Sr2GaGe3 (Cm) was studied in r2SCAN meta-GGA, where its hull distance equals 23 meV atom⁻¹, its E_coh equals 3.59 eV atom⁻¹, its Fermi-level density of states equals 0.33 per eV per atom, its band-structure Sommerfeld coefficient γ_band equals 4.62 mJ/(mol K²) and its density equals 5.07 g cm⁻³. Within r2SCAN meta-GGA, Sc2TiZnN (P4/mmm) is found to have a hull distance of 40 meV atom⁻¹, an E_coh of 4.83 eV atom⁻¹, a Fermi-level density of states of 0.43 per eV per atom, a band-structure Sommerfeld coefficient γ_band of 5.00 mJ/(mol K²) and a density of 4.60 g cm⁻³. LaPd3Si2 (C2/m) was studied in r2SCAN meta-GGA, where its hull distance equals 7 meV atom⁻¹, its E_coh equals 5.16 eV atom⁻¹, its Fermi-level density of states equals 0.44 per eV per atom, its band-structure Sommerfeld coefficient γ_band equals 6.18 mJ/(mol K²) and its density equals 8.05 g cm⁻³. LaMn4S8 (R-3m) was studied in r2SCAN meta-GGA, where its hull distance equals 85 meV atom⁻¹, its E_coh equals 4.23 eV atom⁻¹, its Fermi-level density of states equals 0.51 per eV per atom, its band-structure Sommerfeld coefficient γ_band equals 15.5 mJ/(mol K²) and its density equals 3.51 g cm⁻³. Sr2LaPd (P4/nmm) was studied in r2SCAN meta-GGA, where its hull distance equals 32 meV atom⁻¹, its E_coh equals 3.30 eV atom⁻¹, its Fermi-level density of states equals 0.72 per eV per atom, its band-structure Sommerfeld coefficient γ_band equals 6.76 mJ/(mol K²) and its density equals 4.15 g cm⁻³. Hf4MoAl3 (P4/mmm) was studied in r2SCAN meta-GGA, where its hull distance equals 101 meV atom⁻¹, its E_coh equals 5.54 eV atom⁻¹, its Fermi-level density of states equals 0.52 per eV per atom, its band-structure Sommerfeld coefficient γ_band equals 9.84 mJ/(mol K²), its density equals 9.98 g cm⁻³ and its formation energy E_f calculated with spin–orbit coupling (SOC) equals -0.308 eV atom⁻¹. Mn6Ga3C2N (C2/m) was studied in r2SCAN meta-GGA, where its hull distance equals 66 meV atom⁻¹, its E_coh equals 4.20 eV atom⁻¹, its Fermi-level density of states equals 0.36 per eV per atom, its band-structure Sommerfeld coefficient γ_band equals 10.2 mJ/(mol K²) and its density equals 6.84 g cm⁻³. Within r2SCAN meta-GGA, Sr3Cu4Sn4 (I-43m) is found to have a hull distance of 119 meV atom⁻¹, an E_coh of 3.43 eV atom⁻¹, a Fermi-level density of states of 0.44 per eV per atom, a band-structure Sommerfeld coefficient γ_band of 11.3 mJ/(mol K²), a density of 6.25 g cm⁻³ and a formation energy E_f calculated with spin–orbit coupling (SOC) of -0.341 eV atom⁻¹. Within r2SCAN meta-GGA, La2AuGa (Amm2) is found to have a hull distance of 52 meV atom⁻¹, an E_coh of 4.27 eV atom⁻¹, a Fermi-level density of states of 0.79 per eV per atom, a band-structure Sommerfeld coefficient γ_band of 7.44 mJ/(mol K²), a density of 8.08 g cm⁻³ and a formation energy E_f calculated with spin–orbit coupling (SOC) of -0.762 eV atom⁻¹. Ba7Al4Sb9 (Pmmn) was studied in r2SCAN+rVV10, where its hull distance equals 0.0 meV atom⁻¹, its E_coh equals 3.78 eV atom⁻¹, its Fermi-level density of states equals 0.03 per eV per atom, its band-structure Sommerfeld coefficient γ_band equals 1.2 mJ/(mol K²), its density equals 5.09 g cm⁻³ and its formation energy E_f calculated with spin–orbit coupling (SOC) equals -0.991 eV atom⁻¹. When it is measured, the density is 5.14 g/cm³ (orthorhombic, calculated from the unit cell, X-ray diffraction). Within r2SCAN meta-GGA, CaCuSn4 (Cmcm) is found to have a hull distance of 86 meV atom⁻¹, an E_coh of 3.36 eV atom⁻¹, a Fermi-level density of states of 0.44 per eV per atom, a band-structure Sommerfeld coefficient γ_band of 6.24 mJ/(mol K²), a density of 6.39 g cm⁻³ and a formation energy E_f calculated with spin–orbit coupling (SOC) of -0.190 eV atom⁻¹. Within r2SCAN meta-GGA, ZrNi2Ge2 (I4/mmm) is found to have a hull distance of 49 meV atom⁻¹, an E_coh of 5.13 eV atom⁻¹, a Fermi-level density of states of 0.53 per eV per atom, a band-structure Sommerfeld coefficient γ_band of 6.25 mJ/(mol K²) and a density of 8.02 g cm⁻³. Hf2MoPd (P4/mmm) was studied in r2SCAN meta-GGA, where its hull distance equals 0.0 meV atom⁻¹, its E_coh equals 6.07 eV atom⁻¹, its Fermi-level density of states equals 0.61 per eV per atom, its band-structure Sommerfeld coefficient γ_band equals 5.76 mJ/(mol K²), its density equals 12.86 g cm⁻³ and its formation energy E_f calculated with spin–orbit coupling (SOC) equals -0.457 eV atom⁻¹. Within r2SCAN meta-GGA, BaPt2Al (Pmmn) is found to have a hull distance of 17 meV atom⁻¹, an E_coh of 5.23 eV atom⁻¹, a Fermi-level density of states of 0.36 per eV per atom, a band-structure Sommerfeld coefficient γ_band of 3.44 mJ/(mol K²), a density of 9.68 g cm⁻³ and a formation energy E_f calculated with spin–orbit coupling (SOC) of -0.950 eV atom⁻¹. Within r2SCAN meta-GGA, Sc6AgAu5 (Cmmm) is found to have a hull distance of 3 meV atom⁻¹, an E_coh of 4.45 eV atom⁻¹, a Fermi-level density of states of 0.62 per eV per atom, a band-structure Sommerfeld coefficient γ_band of 17.5 mJ/(mol K²), a density of 9.68 g cm⁻³ and a formation energy E_f calculated with spin–orbit coupling (SOC) of -0.799 eV atom⁻¹. Within r2SCAN meta-GGA, LaCuAsP (I4/mmm) is found to have a hull distance of 0.0 meV atom⁻¹, an E_coh of 4.55 eV atom⁻¹, a Fermi-level density of states of 0.19 per eV per atom, a band-structure Sommerfeld coefficient γ_band of 1.84 mJ/(mol K²) and a density of 6.46 g cm⁻³.